Calculated properties

With DFT (r2SCAN), we obtain for intermetallic CaTiPd2 in P4/mmm an energy above hull of 21 meV/atom, a cohesive energy of 4.33 eV/atom, a states at Fermi level of 0.72 per eV per atom, an unenhanced Sommerfeld coefficient of 6.80 mJ/(mol K²) and a density of 6.70 g/cm³.
Calculations on zinc blende cadmium telluride (CdTe) in F-43m (at 1 GPa) with DFT (r2SCAN) yield a mean Grüneisen parameter at 300 K of 0.492, a heat capacity at constant pressure at 300 K of 48.74 J/(mol K) and an entropy at 298.15 K of 94.60 J/(mol K). Experimentally, CdTe (F-43m) at ambient pressure has a Grüneisen parameter of -0.85 (limit T to 0 K, from thermal data) and a standard entropy of 100 J/(mol K) (single crystal, 298 K). Experimentally, CdTe (cubic, F-43m) at ambient pressure has a heat capacity of 49.2 J/(mol K) (300 K).
With DFT (r2SCAN), we obtain for TiGeSi in Fdd2 an energy above hull of 97 meV/atom, a cohesive energy of 4.84 eV/atom, a states at Fermi level of 0.36 per eV per atom, an unenhanced Sommerfeld coefficient of 2.55 mJ/(mol K²) and a density of 5.53 g/cm³.
With DFT (r2SCAN), we obtain for ZrNiPd in C2/m an energy above hull of 77 meV/atom, a cohesive energy of 5.37 eV/atom, a states at Fermi level of 0.64 per eV per atom, an unenhanced Sommerfeld coefficient of 4.50 mJ/(mol K²) and a density of 9.01 g/cm³.